Calculations on a (11-22) slab of gallium tin antimonide GaSnSb (P63/mmc) with r2SCAN+rVV10 yield a work function of 4.62 eV.